{"compound": "PdNi2Se4", "space_group": "Fd-3m", "method": "r²SCAN", "atomic volume [Å^3/atom]": 18.7}
{"compound": "KNpGeBr6", "space_group": "P-31c", "method": "r2SCAN+rVV10", "atomic volume [Å^3/atom]": 35.4}